Calculated properties

Ga7Se10 (gallium selenide) in R32, Cl on the Se site (Cl_{Se}), defect on 9d at 0.59, 0, 0, under the growth conditions where it forms most easily by r²SCAN+rVV10 with HSE06 band edges (remark: further charges may be stable) => E_f(q = +1, EF = E_VBM) -0.40 eV, E_f(q = 0, EF = E_VBM) 1.33 eV, E_f(q = -1, EF = E_VBM) 3.04 eV
tetragonal double perovskite Sr2GaSbO6, Si on the Ga site (Si_{Ga}), growth conditions most conducive to defect formation by r²SCAN with HSE06 band edges => E_f(q = +1, EF = E_VBM) -0.49 eV, E_f(q = 0, EF = E_VBM) 2.73 eV
Li4Ca(BO3)2 in Pnnm, Na on the Ca site (Na_{Ca}), growth conditions most conducive to defect formation by r²SCAN with HSE06 band edges (remark: further charges may be stable) => E_f(q = 0, EF = E_VBM) 1.08 eV, E_f(q = -1, EF = E_VBM) 2.86 eV
LaInS3 (lanthanum indium sulfide) in Pnma, Mg on the La site (Mg_{La}), growth conditions most conducive to defect formation by r²SCAN with HSE06 band edges => E_f(q = +1, EF = E_VBM) 0.46 eV, E_f(q = -1, EF = E_VBM) 2.12 eV
1T-HfSe2 in P-3m1, interstitial Hf, in the growth that favours it most by r²SCAN+rVV10 with HSE06 band edges => E_f(q = +4, EF = E_VBM) -2.88 eV, E_f(q = +3, EF = E_VBM) -2.19 eV
ZrSi2O6 in C2/c, F on O's site, site 8f at 0.14 0.26 0.21, in the growth that favours it most by r²SCAN with HSE06 band edges (remark: further charges may be stable) => E_f(q = +1, EF = E_VBM) -3.65 eV, E_f(q = 0, EF = E_VBM) 0.97 eV, E_f(q = -1, EF = E_VBM) 7.32 eV
orthorhombic MgSiN2, O on the N site (O_{N}), 4a site (0.05, 0.6, 0.36), most favorable growth conditions for the defect by r²SCAN with HSE06 band edges => E_f(q = +1, EF = E_VBM) -2.16 eV, E_f(q = -1, EF = E_VBM) 7.64 eV, E_f(q = -2, EF = E_VBM) 13.64 eV
inverse spinel MgGa2O4 in Imma, interstitial O, in the growth that favours it most by r²SCAN with HSE06 band edges (remark: further charges may be stable) => E_f(q = +1, EF = E_VBM) 2.47 eV, E_f(q = 0, EF = E_VBM) 3.73 eV, E_f(q = -1, EF = E_VBM) 7.63 eV, E_f(q = -2, EF = E_VBM) 11.15 eV
enargite (Cu3AsS4), S monovacancy (V_{S}), 4b site (0.25, 0.66, 0.37), under growth conditions most favorable to the defect by r²SCAN with HSE06 band edges (remark: further charges may be stable) => E_f(q = 0, EF = E_VBM) 0.98 eV
K4Er3ScO8 (potassium erbium scandium oxide) in R-3m, Zr on the Sc site (Zr_{Sc}), growth conditions most conducive to defect formation by r²SCAN with HSE06 band edges (remark: further charges may be stable) => E_f(q = +1, EF = E_VBM) -3.98 eV, E_f(q = 0, EF = E_VBM) 0.65 eV
AgScP2Se6 in P-31c, Cl on the Se site (Cl_{Se}), growth conditions most conducive to defect formation by r²SCAN+rVV10 with HSE06 band edges => E_f(q = +1, EF = E_VBM) 0.55 eV, E_f(q = 0, EF = E_VBM) 1.38 eV, E_f(q = -1, EF = E_VBM) 2.42 eV
WMoS4 in Cmm2, Mo on W's site, in the growth that favours it most by r²SCAN+rVV10 with HSE06 band edges => E_f(q = 0, EF = E_VBM) -0.03 eV
Nd(SO4)(OH) in P21/c, La on the Nd site (La_{Nd}), growth conditions most conducive to defect formation by r²SCAN with HSE06 band edges (remark: further charges may be stable) => E_f(q = 0, EF = E_VBM) 0.00 eV
orthorhombic CaBi2Ta2O9, Ca monovacancy (V_{Ca}), growth conditions most conducive to defect formation by r²SCAN with HSE06 band edges => E_f(q = +2, EF = E_VBM) 2.23 eV, E_f(q = +1, EF = E_VBM) 2.54 eV, E_f(q = -1, EF = E_VBM) 4.00 eV, E_f(q = -2, EF = E_VBM) 4.85 eV
KNd(SO4)2·H2O in P21/c, O monovacancy (V_{O}), 4e site at (0.3, 0.54, 0.53), most favorable growth conditions for the defect by r²SCAN with HSE06 band edges => E_f(q = 0, EF = E_VBM) 1.76 eV, E_f(q = -2, EF = E_VBM) 12.80 eV
β-TaON in P21/c, interstitial O, in the growth that favours it most by r²SCAN with HSE06 band edges => E_f(q = +1, EF = E_VBM) 2.99 eV, E_f(q = -1, EF = E_VBM) 7.79 eV, E_f(q = -2, EF = E_VBM) 8.89 eV
CuP10 in P-1, C on P's site, site 2i at 0.17 0.13 0.01, in the growth that favours it most by r²SCAN+rVV10 with HSE06 band edges => E_f(q = 0, EF = E_VBM) 2.41 eV, E_f(q = -1, EF = E_VBM) 2.70 eV
AgCu2TaSe4 (silver copper tantalum selenide) in P-42m, vanadium on the Ta site, growth conditions most conducive to defect formation by r²SCAN+rVV10 with HSE06 band edges => E_f(q = 0, EF = E_VBM) 0.24 eV, E_f(q = -1, EF = E_VBM) 1.96 eV, E_f(q = -2, EF = E_VBM) 4.48 eV
1T-ZrSe2 in P-3m1, Ho on the Zr site (Ho_{Zr}), growth conditions most conducive to defect formation by r²SCAN+rVV10 with HSE06 band edges => E_f(q = 0, EF = E_VBM) 1.03 eV, E_f(q = -1, EF = E_VBM) 1.04 eV
Y6WO12 (yttrium tungsten oxide) in R-3, C on the O site (C_{O}), 18f position, fractional coordinates 0.04, 0.18, 0.89, synthesis conditions most favouring the defect by r²SCAN with HSE06 band edges (remark: further charges may be stable) => E_f(q = +4, EF = E_VBM) -6.76 eV, E_f(q = +3, EF = E_VBM) -4.00 eV, E_f(q = +2, EF = E_VBM) -0.67 eV, E_f(q = +1, EF = E_VBM) 1.62 eV, E_f(q = 0, EF = E_VBM) 4.55 eV, E_f(q = -1, EF = E_VBM) 7.36 eV
2H delafossite AgCoO2, Sr on the Ag site (Sr_{Ag}), growth conditions most conducive to defect formation by r²SCAN with HSE06 band edges (remark: further charges may be stable) => E_f(q = +1, EF = E_VBM) 1.88 eV
sulvanite-type Cu3TaTe4, Te monovacancy (V_{Te}), growth conditions most conducive to defect formation by r²SCAN+rVV10 with HSE06 band edges => E_f(q = +2, EF = E_VBM) 3.06 eV, E_f(q = +1, EF = E_VBM) 2.77 eV, E_f(q = 0, EF = E_VBM) 3.26 eV, E_f(q = -1, EF = E_VBM) 4.67 eV, E_f(q = -2, EF = E_VBM) 6.60 eV
alpha-BeO, vanadium on the Be site, growth conditions most conducive to defect formation by r²SCAN with HSE06 band edges => E_f(q = -3, EF = E_VBM) 29.16 eV
Sr4Ta2O9 (strontium tantalum oxide) in P63/m, Ti on the Ta site (Ti_{Ta}), growth conditions most conducive to defect formation by r²SCAN with HSE06 band edges => E_f(q = +1, EF = E_VBM) 0.29 eV, E_f(q = 0, EF = E_VBM) 1.72 eV, E_f(q = -1, EF = E_VBM) 2.91 eV, E_f(q = -2, EF = E_VBM) 8.21 eV